First-principles data

Li7NbO6 [R3, No. 146] by r²SCAN => largest Pockels coefficient 1.25 pm/V, largest n3r 7.69 pm/V, largest n3r over the permittivity along the field 0.61 pm/V
carbon oxysulfide (COS) [R3m, No. 160] by r2SCAN and r2SCAN+rVV10 => largest Pockels coefficient 2.05 pm/V, largest n3r 8.64 pm/V, largest n3r over the permittivity along the field 3.80 pm/V